Computed values

Q: What does r2SCAN give for MnPdAs (P-62m)?
A: The V/N is 16.1 Å³/atom.